compound, space group, method, result
Ba2Bi3Ga, "Pmm2, #25", r2SCAN+rVV10, energy above hull 102 meV/atom; cohesive energy 3.23 eV/atom; states at Fermi level 0.48 per eV per atom; unenhanced Sommerfeld coefficient 6.78 mJ/(mol K²); density 7.24 g/cm³; formation energy with spin-orbit coupling -0.711 eV/atom
Ge2Ir2U, "P4/nmm, #129", DFT-r2SCAN, energy above hull 0.0 meV/atom; cohesive energy 6.14 eV/atom; states at Fermi level 0.65 per eV per atom; unenhanced Sommerfeld coefficient 7.65 mJ/(mol K²); density 14.21 g/cm³; formation energy with spin-orbit coupling -0.639 eV/atom
Al2InY6, "Immm, #71", DFT-r2SCAN, energy above hull 11 meV/atom; cohesive energy 4.20 eV/atom; states at Fermi level 0.58 per eV per atom; unenhanced Sommerfeld coefficient 12.33 mJ/(mol K²); density 4.54 g/cm³
CeKRhS3, "P21/m, #11", r2SCAN+rVV10, energy above hull 160 meV/atom; cohesive energy 4.85 eV/atom; states at Fermi level 0.46 per eV per atom; unenhanced Sommerfeld coefficient 6.48 mJ/(mol K²); density 4.15 g/cm³
SbTi2, "P4/nmm, #129", DFT-r2SCAN, energy above hull 17 meV/atom; cohesive energy 4.51 eV/atom; states at Fermi level 0.75 per eV per atom; unenhanced Sommerfeld coefficient 5.28 mJ/(mol K²); density 6.30 g/cm³; formation energy with spin-orbit coupling -0.533 eV/atom
Ca2Ni4P3Zn, "P-4m2, #115", DFT-r2SCAN, energy above hull 44 meV/atom; cohesive energy 4.23 eV/atom; states at Fermi level 0.53 per eV per atom; unenhanced Sommerfeld coefficient 12.5 mJ/(mol K²); density 5.43 g/cm³
AsCa2MgN, "P4/mmm, #123", DFT-r2SCAN, energy above hull 40 meV/atom; cohesive energy 3.87 eV/atom; states at Fermi level 0.005 per eV per atom; unenhanced Sommerfeld coefficient 0.060 mJ/(mol K²); density 3.35 g/cm³
MnP3Pt7Sr2, "I-4m2, #119", DFT-r2SCAN, energy above hull 0.0 meV/atom; cohesive energy 5.29 eV/atom; states at Fermi level 0.34 per eV per atom; unenhanced Sommerfeld coefficient 10.5 mJ/(mol K²); density 12.36 g/cm³; formation energy with spin-orbit coupling -0.895 eV/atom
GeNiY2, "P21/m, #11", DFT-r2SCAN, energy above hull 35 meV/atom; cohesive energy 4.92 eV/atom; states at Fermi level 0.26 per eV per atom; unenhanced Sommerfeld coefficient 2.44 mJ/(mol K²); density 5.90 g/cm³
Mo3O10Sr4, "Immm, #71", r2SCAN+U, energy above hull 26 meV/atom; states at Fermi level 0.12 per eV per atom; unenhanced Sommerfeld coefficient 4.8 mJ/(mol K²); density 5.79 g/cm³
Au12InPd3, "P4/mmm, #123", DFT-r2SCAN, energy above hull 43 meV/atom; cohesive energy 3.59 eV/atom; states at Fermi level 0.26 per eV per atom; unenhanced Sommerfeld coefficient 9.8 mJ/(mol K²); density 16.89 g/cm³; formation energy with spin-orbit coupling -0.104 eV/atom
CaRu2Ta, "P4/mmm, #123", DFT-r2SCAN, energy above hull 56 meV/atom; cohesive energy 5.87 eV/atom; states at Fermi level 0.40 per eV per atom; unenhanced Sommerfeld coefficient 3.76 mJ/(mol K²); density 10.03 g/cm³; formation energy with spin-orbit coupling -0.215 eV/atom
Mn8Si, Fmm2, DFT-r2SCAN, energy above hull 52 meV/atom; cohesive energy 3.46 eV/atom; states at Fermi level 0.65 per eV per atom; unenhanced Sommerfeld coefficient 13.77 mJ/(mol K²); density 6.39 g/cm³
Ba6AgAu2, Pnnm, DFT-r2SCAN, energy above hull 19 meV/atom; cohesive energy 2.86 eV/atom; states at Fermi level 0.67 per eV per atom; unenhanced Sommerfeld coefficient 14.31 mJ/(mol K²); density 4.89 g/cm³; formation energy with spin-orbit coupling -0.419 eV/atom
AgCa2Ge4Zn3, "P-4m2, #115", DFT-r2SCAN, energy above hull 40 meV/atom; cohesive energy 3.04 eV/atom; states at Fermi level 0.25 per eV per atom; unenhanced Sommerfeld coefficient 6.0 mJ/(mol K²); density 5.75 g/cm³
Ge6Np4Ru7, "Im-3m, #229", DFT-r2SCAN, energy above hull 0.0 meV/atom; cohesive energy 5.58 eV/atom; states at Fermi level 0.50 per eV per atom; unenhanced Sommerfeld coefficient 20.2 mJ/(mol K²); density 12.06 g/cm³; formation energy with spin-orbit coupling -0.605 eV/atom
InPt2Y2, "P4/mbm, #127", DFT-r2SCAN, energy above hull 31 meV/atom; cohesive energy 5.59 eV/atom; states at Fermi level 0.59 per eV per atom; unenhanced Sommerfeld coefficient 6.90 mJ/(mol K²); density 10.31 g/cm³; formation energy with spin-orbit coupling -1.158 eV/atom
ordered Ga0.625Al0.375, "C2/m, #12", DFT-r2SCAN, energy above hull 112 meV/atom; cohesive energy 3.01 eV/atom; states at Fermi level 0.38 per eV per atom; unenhanced Sommerfeld coefficient 0.91 mJ/(mol K²); density 5.29 g/cm³
RuSn4Zn, "I4/mcm, #140", DFT-r2SCAN, energy above hull 32 meV/atom; cohesive energy 3.54 eV/atom; states at Fermi level 0.24 per eV per atom; unenhanced Sommerfeld coefficient 3.36 mJ/(mol K²); density 8.48 g/cm³; formation energy with spin-orbit coupling -0.072 eV/atom
Mg2RhGe2, P4/mbm, DFT-r2SCAN, energy above hull 45 meV/atom; cohesive energy 3.75 eV/atom; states at Fermi level 0.18 per eV per atom; unenhanced Sommerfeld coefficient 2.20 mJ/(mol K²); density 5.78 g/cm³
ordered Hg0.8Cd0.2Te0.2Se0.8, "I-4m2, #119", r2SCAN+rVV10, energy above hull 23 meV/atom; cohesive energy 2.07 eV/atom; states at Fermi level 0.006 per eV per atom; unenhanced Sommerfeld coefficient 0.028 mJ/(mol K²); density 7.52 g/cm³; formation energy with spin-orbit coupling -0.318 eV/atom
Au12Cu6Pd, "R-3, #148", DFT-r2SCAN, energy above hull 24 meV/atom; cohesive energy 3.64 eV/atom; states at Fermi level 0.29 per eV per atom; unenhanced Sommerfeld coefficient 12.7 mJ/(mol K²); density 15.95 g/cm³; formation energy with spin-orbit coupling -0.049 eV/atom
La4CoSb2, I4/mmm, r2SCAN+rVV10, energy above hull 47 meV/atom; cohesive energy 4.82 eV/atom; states at Fermi level 0.75 per eV per atom; unenhanced Sommerfeld coefficient 12.39 mJ/(mol K²); density 6.63 g/cm³; formation energy with spin-orbit coupling -0.889 eV/atom
CuPt9Zr2, "P4/mmm, #123", DFT-r2SCAN, energy above hull 5 meV/atom; cohesive energy 6.33 eV/atom; states at Fermi level 0.75 per eV per atom; unenhanced Sommerfeld coefficient 21.1 mJ/(mol K²); density 17.69 g/cm³; formation energy with spin-orbit coupling -0.765 eV/atom
Ir2ScTi, "P4/mmm, #123", DFT-r2SCAN, energy above hull 74 meV/atom; cohesive energy 6.70 eV/atom; states at Fermi level 0.88 per eV per atom; unenhanced Sommerfeld coefficient 8.28 mJ/(mol K²); density 12.59 g/cm³; formation energy with spin-orbit coupling -0.953 eV/atom
Ag2AuZn8, "C2/m, #12", DFT-r2SCAN, energy above hull 102 meV/atom; cohesive energy 1.89 eV/atom; states at Fermi level 0.24 per eV per atom; unenhanced Sommerfeld coefficient 6.3 mJ/(mol K²); density 8.76 g/cm³; formation energy with spin-orbit coupling 0.005 eV/atom
B4FeIr2Rh2Y2, "Fmmm, #69", DFT-r2SCAN, energy above hull 63 meV/atom; cohesive energy 6.40 eV/atom; states at Fermi level 0.17 per eV per atom; unenhanced Sommerfeld coefficient 4.4 mJ/(mol K²); density 10.05 g/cm³; formation energy with spin-orbit coupling -0.685 eV/atom
Li2Te3U, "C2/m, #12", r2SCAN+rVV10, energy above hull 36 meV/atom; cohesive energy 3.87 eV/atom; states at Fermi level 0.17 per eV per atom; unenhanced Sommerfeld coefficient 2.40 mJ/(mol K²); density 6.25 g/cm³
Ir2Ni6V, "C2/m, #12", DFT-r2SCAN, energy above hull 59 meV/atom; cohesive energy 5.34 eV/atom; states at Fermi level 0.86 per eV per atom; unenhanced Sommerfeld coefficient 18.18 mJ/(mol K²); density 12.46 g/cm³; formation energy with spin-orbit coupling -0.141 eV/atom
CaPt2Al3, P6/mmm, DFT-r2SCAN, energy above hull 23 meV/atom; cohesive energy 5.05 eV/atom; states at Fermi level 0.41 per eV per atom; unenhanced Sommerfeld coefficient 5.82 mJ/(mol K²); density 7.94 g/cm³; formation energy with spin-orbit coupling -0.994 eV/atom
Nb3Sb2S6, P63/mcm, DFT-r2SCAN, energy above hull 20 meV/atom; cohesive energy 4.82 eV/atom; states at Fermi level 0.38 per eV per atom; unenhanced Sommerfeld coefficient 10.0 mJ/(mol K²); density 4.85 g/cm³; formation energy with spin-orbit coupling -0.995 eV/atom
CoPt15Zn4, P4/mmm, DFT-r2SCAN, energy above hull 1 meV/atom; cohesive energy 5.11 eV/atom; states at Fermi level 0.83 per eV per atom; unenhanced Sommerfeld coefficient 39.2 mJ/(mol K²); density 18.33 g/cm³; formation energy with spin-orbit coupling -0.298 eV/atom